Within PBEsol, triclinic Al2In2N2PAs (P1) is found to have a conventional cell volume (8 atoms) of 139.3 Å³ and a volume per atom of 17.42 Å³.

Within PBEsol, rhombohedral IrPdGe2Si2 (R-3m) is found to have a conventional cell volume (hexagonal axes) of 296.7 Å³ and a number of atoms in the cell of 18.

Within PET-OMAD-S (machine-learned potential), orthorhombic Au2HgGeS4 (Pmn21) is found to have a conventional cell volume (Z = 2) of 354.5 Å³.

Within r²SCAN, orthorhombic Ba2AcPt (Pnma) is found to have a conventional cell volume (Z = 4) of 670.2 Å³.

Within rVV10, monoclinic Sn2Pt2S4Te3Se (Cm) is found to have a conventional cell volume of 610.6 Å³ and a number of formula units Z of 2.

triclinic ordered Ta0.5Nb0.5W2 (P-1) was studied in r2SCAN+rVV10, where its conventional cell volume (12 atoms) equals 196.4 Å³.

hexagonal TbRhSn (P-62m) was studied in r²SCAN, where its conventional cell volume equals 188.8 Å³, its number of atoms in the cell equals 9 and its volume per atom equals 20.98 Å³.

Within r²SCAN, rhombohedral LiThNTe (R-3m) is found to have a conventional cell volume (hexagonal axes, Z = 6) of 518.0 Å³.

Within HSE06+D3, tetragonal CoSb2O6 (P42/mnm) (remark: D3 may have made this false) is found to have a conventional cell volume of 198.4 Å³ and a number of atoms in the cell of 18.

Within PBEsol, zircon-type LuPO4 is found to have a conventional cell volume (24 atoms) of 274.8 Å³.

Fe2Au3Ni3 (Pmmm) was studied in PET-OMat-S (machine-learned potential), where its conventional cell volume equals 111.2 Å³, its number of atoms in the cell equals 8 and its volume per atom equals 13.90 Å³.

Within r²SCAN, tetragonal ordered Ta0.25Nb0.75 (P4/nmm) is found to have a conventional cell volume of 144.2 Å³ and a number of atoms in the cell of 8.

Within r2SCAN+U, monoclinic Ca3CoNb2O9 (P21/c) is found to have a conventional cell volume (60 atoms) of 717.6 Å³.

Within r2SCAN+U, monoclinic ZnFeF5 (P21/c) is found to have a conventional cell volume of 350.3 Å³, a number of atoms in the cell of 28 and a volume per atom of 12.51 Å³.

Within r²SCAN, orthorhombic Ca2Bi2O7 (Pnma) is found to have a conventional cell volume (44 atoms) of 620.8 Å³.

CsCl-type NiSi was studied in MACE-MPA-0 (machine-learned potential), where its conventional cell volume equals 22.26 Å³, its number of formula units Z equals 1 and its volume per atom equals 11.13 Å³.